Calculated properties

r2SCAN shifted to the HSE06 gap run on SrAgIO6 (space group P312) finished: ordinary index no at 589 nm (E ⊥ c) = 2.88, refractive index at 589 nm for light polarized along c = 2.15
r2SCAN run on Al3N2P (space group P3m1) finished: wavenumber of the lowest-lying optical phonon at the Brillouin zone centre (negative if imaginary) = 75.37 cm⁻¹
r2SCAN run on LiSr5Ag5Mn(AsO4)6 (space group P1) finished: crystallographic density Dx = 5.11 g/cc, energy above the convex hull of competing phases = 59 meV/atom, cohesive energy per atom = 4.52 eV per atom
r2SCAN run on SrAl2O(BO3)2 (space group R-3c) finished: in-plane (ab) electron effective mass = 0.57 m₀, electron effective mass me* along the c direction = 0.51 m₀
Meep, on r2SCAN with the gap of HSE06 run on SrLa2Se2S2 (space group I212121), gap: HSE06, wavelength: 248, period: 100, width: 30, height: 140 finished: WGP extinction ratio at 248 nm = 58.6 dB, TM transmittance of the wire-grid polarizer at 248 nm = 43 %
r2SCAN+U run on MnIn2GeO6 (space group R3) finished: magnitude of e²qQ/h at the Ge site = 4.02 MHz, highest-frequency Ge NQR line = 0.669 MHz
r2SCAN+rVV10 run on I4/mmm Rb2CaH4(001) on Cm B4C(010) finished: ideal work of separation (W_sep) = 0.73 J m-2, minimum interfacial distance = 1.23 angstrom, interface dipole = -2.94 eV
r2SCAN + SOC run on TlIrP2S7 (space group C2) finished: valence-band spin splitting = 250 meV, spin-splitting energy ΔE (CB) = 74 meV, CB spin-splitting coefficient α = 0.58 eV Å
r2SCAN+rVV10 run on MnSbSe2Br (space group Pnma), temperature: 300 K finished: median mean free path (MFP) of heat-conducting phonons = 15 nm, median group velocity of heat-carrying phonons = 1.7 km s⁻¹, median relaxation time of heat-carrying phonons = 9.5 ps
r2SCAN run on GdRe4Si2 (space group Pnnm) finished: main component Vzz of the EFG tensor at Gd = -4.87 ×10²¹ V/m², asymmetry parameter of the electric field gradient at Gd = 0.95, magnitude of e²qQ/h at the Gd site = 150 MHz, highest-frequency Gd NQR line = 85.4 MHz, main component Vzz of the EFG tensor at Si = 2.20 ×10²¹ V/m², asymmetry parameter of the electric field gradient at Si = 0.54
r2SCAN run on MgIn2SnAs4 (space group C2) finished: volume per atom = 28.0 Å3/atom
HSE06 run on C54 TiGe2, uniaxially strained by -1% along [001] finished: density of states within about 0.2 eV of the Fermi energy = 0.262 states/eV per atom, total energy per atom referenced to zero strain = 1.155 meV/atom, uniaxial stress (tension positive) = -2.790 GPa